Calculated properties

rock-salt EuO by r2SCAN => largest atomic moment 6.65 μB, magnetisation 2.53 T, size of the spin polarisation at Fermi level 84 %, lead of parallel spins over the best other order 22 meV per magnetic atom [observed: ordered moment 6.9 μB (rock salt, for Eu), saturation magnetisation 2.38 T (rock salt, low-temperature limit)]
w-BN (P6₃mc) by PBE => calculated band gap 5.21 eV [observed: BN (hexagonal (α-BN), P63/mmc): band gap 6.0 eV (approximate)]
trigonal Ba₂CaF₆ (P3̄) by r2SCAN+rVV10 => net magnetic moment 0.00 μB per atom
tetragonal Ta₂Os₅CuB₂ (P4/mbm) by PBE => density 17.78 g/cm³, energy above competing phases 96 meV/atom, cohesive energy 7.67 eV/atom, states at Fermi level 0.69 per eV per atom
Sr2Ir3Ga (R-3m) by r2SCAN => formation energy -0.41 eV per atom
Ca2MnGe2 (Cmcm) by PBE => largest atomic moment 3.34 μB, magnetisation 0.00 T, size of the spin polarisation at Fermi level 0.0 %, lead of parallel spins over the best other order -246 meV per magnetic atom
O1-CoO₂ by r2SCAN+U => density 4.80 g/cm³
HfVWC2 (R3m) by r2SCAN+SOC => density of states within about 0.2 eV of the Fermi level 0.302 states/eV per atom